## TiCl<sub>4</sub> in P2<sub>1</sub>/c
MACE-MPA-0 (a learned potential that was trained on PBE), at its own relaxed structure and not DFT's results
volume of the conventional unit cell (20 atoms): 1001 Å³
volume per atom: 50.07 Å³

## Na2HgF6 in Fm-3m
GGA-PBEsol results
cell volume (36 atoms): 516.3 Å³

## Au<sub>2</sub>Cd in Immm
DFT-LDA results
cell volume: 104.0 Å³
number of atoms in the cell: 6
volume per atom: 17.34 Å³

## Y<sub>3</sub>Ag<sub>2</sub>AuMg<sub>3</sub> in Amm2
r2SCAN meta-GGA results
conventional cell volume (18 atoms): 415.4 Å³

## CsAgCl2 in P4/nmm
r2SCAN meta-GGA results
conventional cell volume (Z = 2): 253.2 Å³

## AgCuHgSiSe<sub>4</sub> in I-4
r2SCAN meta-GGA results
unit-cell volume (16 atoms): 385.5 Å³

## Pd<sub>5</sub>PtAg<sub>2</sub> in P2/m
optB86b-vdW results
unit-cell volume: 123.2 Å³
number of atoms in the cell: 8

## CdPbF<sub>4</sub> in P4/mmm
GGA-PBE results
unit cell volume (6 atoms): 94.30 Å³

## Cs<sub>2</sub>K<sub>2</sub>Se in R-3m
r2SCAN meta-GGA results
unit cell volume (hexagonal axes): 921.0 Å³
number of formula units Z: 3

## SrCaSi in Pnma
r2SCAN meta-GGA results
cell volume V: 363.5 Å³
number of atoms in the cell: 12
volume per atom: 30.29 Å³

## AlAg in Cmmm
GGA-PBEsol results
cell volume V (4 atoms): 66.07 Å³

## TaMnNi<sub>6</sub> in P4/mmm
GGA-PBEsol results
unit cell volume: 91.17 Å³
number of formula units Z: 1

## Rh<sub>2</sub>Pd<sub>7</sub> in Fmmm
HISS results
remark: doubtful
conventional cell volume (Z = 4): 537.6 Å³

## Ca<sub>3</sub>Y<sub>2</sub>MoO<sub>9</sub> in P-3m1
r2SCAN meta-GGA results
unit cell volume: 219.9 Å³
number of formula units Z: 1
volume per atom: 14.66 Å³

## CoFeSe<sub>4</sub> in P2<sub>1</sub>/c
r²SCAN+rVV10 results
cell volume V (12 atoms): 195.6 Å³

## Zr<sub>2</sub>TiAg<sub>3</sub>Zn<sub>3</sub>In<sub>3</sub> in Cmm2
GGA-PBEsol results
volume of the unit cell: 427.9 Å³
number of atoms in the cell: 24

## CH2P4 in P1
rev-vdW-DF2 results
unit cell volume: 128.4 Å³
number of formula units Z: 1

## Lu<sub>4</sub>Co<sub>6</sub>NiGa in R-3m
r2SCAN meta-GGA results
unit cell volume (hexagonal axes): 546.1 Å³
number of atoms in the cell: 36

## CeRuIn in C2/m
r2SCAN meta-GGA results
conventional cell volume (12 atoms): 271.9 Å³

## Ta<sub>2</sub>N<sub>2</sub>PBr in Pc
PET-OMAD-S (machine-learned potential) results
unit cell volume (12 atoms): 223.9 Å³

## Al<sub>4</sub>SnO<sub>7</sub> in C2/c
r²SCAN+rVV10 results
volume of the conventional unit cell (Z = 4): 620.6 Å³

## Mg<sub>3</sub>CdS<sub>4</sub> in I4/mmm
r²SCAN+rVV10 results
unit cell volume: 290.6 Å³
number of formula units Z: 2
volume per atom: 18.16 Å³

## CoInF5 in Cmcm
PBE+U results
cell volume V: 427.3 Å³
number of atoms in the cell: 28

## CaB<sub>2</sub>C<sub>2</sub> in I4/mcm
SG4 results
unit cell volume (Z = 4): 206.3 Å³
volume per atom: 10.32 Å³

## T′-La<sub>2</sub>PdO<sub>4</sub> in I4/mmm
r2SCAN meta-GGA results
conventional cell volume (Z = 2): 208.0 Å³

## Ta<sub>3</sub>NbAs<sub>4</sub>O<sub>20</sub> in Pm
GGA-PBE results
cell volume V (28 atoms): 456.5 Å³
volume per atom: 16.30 Å³

## B19 VPt in Pmma
vdW-DF results
volume of the unit cell: 59.36 Å³
number of formula units Z: 2
volume per atom: 14.84 Å³

## Na2La2Si3O10 in I4/mmm
GGA-PBEsol results
unit cell volume (34 atoms): 363.3 Å³

## In8Al2AsPSb8 in C222
HSE06 hybrid DFT results
cell volume V (40 atoms): 1286 Å³

## GeSi<sub>4</sub> in I-4m2
MS1 results
unit-cell volume (20 atoms): 412.8 Å³

## LiBF<sub>4</sub> in Cc
r2SCAN meta-GGA results
unit cell volume: 357.4 Å³
number of formula units Z: 4

## As<sub>3</sub>Te<sub>2</sub>S in P-3m1
vdW-DF-cx results
cell volume (Z = 2): 289.4 Å³